When Pd$_2$NiAs$_4$ in C2/m is calculated with r²SCAN, the absorption cross section per unit volume of a small sphere in water from 400 to 700 nm is 13 μm²/μm³ and the absorption cross section per unit volume of a small sphere in water from 700 to 1350 nm is 3.9 μm²/μm³.

When InY$_2$CaN in P4/mmm is calculated with r²SCAN, the absorption cross section per unit volume of a small sphere in water from 400 to 700 nm is 14 μm²/μm³ and the absorption cross section per unit volume of a small sphere in water from 700 to 1350 nm is 4.9 μm²/μm³.

We ran r²SCAN on niobium indium carbide MAX phase and found that its absorption cross section per unit volume of a small sphere in water from 400 to 700 nm is 10 μm²/μm³ and its absorption cross section per unit volume of a small sphere in water from 700 to 1350 nm is 6.1 μm²/μm³.

We ran r²SCAN on AgMgP in P6$_3$/mmc and found that its absorption cross section per unit volume of a small sphere in water from 400 to 700 nm is 9.8 μm²/μm³ and its absorption cross section per unit volume of a small sphere in water from 700 to 1350 nm is 2.2 μm²/μm³.

When InPdRhHf in F$\bar{4}$3m is calculated with r²SCAN, the absorption cross section per unit volume of a small sphere in water from 400 to 700 nm is 14 μm²/μm³ and the absorption cross section per unit volume of a small sphere in water from 700 to 1350 nm is 8.7 μm²/μm³.

When PdRh$_2$ScB in P4/mmm is calculated with r²SCAN, the absorption cross section per unit volume of a small sphere in water from 400 to 700 nm is 11 μm²/μm³ and the absorption cross section per unit volume of a small sphere in water from 700 to 1350 nm is 2.4 μm²/μm³.

When NbRh2Cu in P4/mmm is calculated with r²SCAN, the absorption cross section per unit volume of a small sphere in water from 400 to 700 nm is 6.3 μm²/μm³ and the absorption cross section per unit volume of a small sphere in water from 700 to 1350 nm is 2.0 μm²/μm³.

We ran r²SCAN on Mg3Ag4 in R-3 and found that its absorption cross section per unit volume of a small sphere in water from 400 to 700 nm is 16 μm²/μm³ and its absorption cross section per unit volume of a small sphere in water from 700 to 1350 nm is 1.5 μm²/μm³.

When Ca4Ag2Ga in R-3m is calculated with r²SCAN, the absorption cross section per unit volume of a small sphere in water from 400 to 700 nm is 44 μm²/μm³ and the absorption cross section per unit volume of a small sphere in water from 700 to 1350 nm is 4.3 μm²/μm³.

When Y5Sb4S in I4/m is calculated with r2SCAN+rVV10, the absorption cross section per unit volume of a small sphere in water from 400 to 700 nm is 12 μm²/μm³ and the absorption cross section per unit volume of a small sphere in water from 700 to 1350 nm is 4.9 μm²/μm³.

We ran r²SCAN on Mg3Pd2Sn in Cmmm and found that its absorption cross section per unit volume of a small sphere in water from 400 to 700 nm is 15 μm²/μm³ and its absorption cross section per unit volume of a small sphere in water from 700 to 1350 nm is 5.2 μm²/μm³.

We ran r²SCAN on Ga$_5$Ni$_2$Hf$_4$ in P2/m and found that its absorption cross section per unit volume of a small sphere in water from 400 to 700 nm is 12 μm²/μm³ and its absorption cross section per unit volume of a small sphere in water from 700 to 1350 nm is 5.2 μm²/μm³.

When Ti$_2$ScN$_3$ in Immm is calculated with r²SCAN, the absorption cross section per unit volume of a small sphere in water from 400 to 700 nm is 34 μm²/μm³ and the absorption cross section per unit volume of a small sphere in water from 700 to 1350 nm is 4.6 μm²/μm³.

We ran r²SCAN on Pt5Ga2Al in Pbam and found that its absorption cross section per unit volume of a small sphere in water from 400 to 700 nm is 15 μm²/μm³ and its absorption cross section per unit volume of a small sphere in water from 700 to 1350 nm is 3.4 μm²/μm³.

We ran r²SCAN on ZnCu$_2$Sc in Fm$\bar{3}$m and found that its absorption cross section per unit volume of a small sphere in water from 400 to 700 nm is 28 μm²/μm³ and its absorption cross section per unit volume of a small sphere in water from 700 to 1350 nm is 4.3 μm²/μm³.

When Al$_2$AuY$_2$ in C2/m is calculated with r²SCAN, the absorption cross section per unit volume of a small sphere in water from 400 to 700 nm is 22 μm²/μm³ and the absorption cross section per unit volume of a small sphere in water from 700 to 1350 nm is 6.3 μm²/μm³.

When CuZnSe2 in R3m is calculated with r²SCAN, the absorption cross section per unit volume of a small sphere in water from 400 to 700 nm is 7.6 μm²/μm³ and the absorption cross section per unit volume of a small sphere in water from 700 to 1350 nm is 36 μm²/μm³.

When In$_2$Au$_2$La in P4/nmm is calculated with r²SCAN, the absorption cross section per unit volume of a small sphere in water from 400 to 700 nm is 21 μm²/μm³ and the absorption cross section per unit volume of a small sphere in water from 700 to 1350 nm is 6.1 μm²/μm³.

When Ir$_2$W in Pnma is calculated with r²SCAN, the absorption cross section per unit volume of a small sphere in water from 400 to 700 nm is 6.3 μm²/μm³ and the absorption cross section per unit volume of a small sphere in water from 700 to 1350 nm is 3.0 μm²/μm³.

When CaAuGa2 in Cmcm is calculated with r²SCAN, the absorption cross section per unit volume of a small sphere in water from 400 to 700 nm is 14 μm²/μm³ and the absorption cross section per unit volume of a small sphere in water from 700 to 1350 nm is 6.0 μm²/μm³.

When ZrScN$_2$ in P4/mmm is calculated with r²SCAN, the absorption cross section per unit volume of a small sphere in water from 400 to 700 nm is 41 μm²/μm³ and the absorption cross section per unit volume of a small sphere in water from 700 to 1350 nm is 3.4 μm²/μm³.

We ran r2SCAN+rVV10 on BaScBi2 in C2/m and found that its absorption cross section per unit volume of a small sphere in water from 400 to 700 nm is 16 μm²/μm³ and its absorption cross section per unit volume of a small sphere in water from 700 to 1350 nm is 5.8 μm²/μm³.

When Sn$_3$Zn$_4$MgBa$_2$ in P$\bar{4}$m2 is calculated with r²SCAN, the absorption cross section per unit volume of a small sphere in water from 400 to 700 nm is 12 μm²/μm³ and the absorption cross section per unit volume of a small sphere in water from 700 to 1350 nm is 5.3 μm²/μm³.

When Sn$_4$Rh$_5$Ba$_2$ in Fmmm is calculated with r²SCAN, the absorption cross section per unit volume of a small sphere in water from 400 to 700 nm is 22 μm²/μm³ and the absorption cross section per unit volume of a small sphere in water from 700 to 1350 nm is 5.5 μm²/μm³.